Simulation summary

At the r2SCAN+rVV10 and r2SCAN level, Cu$_2$HgI$_4$ (copper(I) tetraiodomercurate(II)) (P$\bar{4}$2m) shows an elastic stiffness constant C$_{11}$ of 35.4 GPa, an elastic stiffness constant C$_{12}$ of 24.6 GPa, an elastic stiffness constant C$_{13}$ of 21.8 GPa, an elastic stiffness constant C$_{33}$ of 32.1 GPa, an elastic stiffness constant C$_{44}$ of 11.8 GPa and an elastic stiffness constant C$_{66}$ of 15.6 GPa.